Q: What does r2SCAN give for Li2NiPdH6 (Fm-3m)?
A: The volume of the unit cell is 301.2 Å³ and the number of atoms in the cell is 40.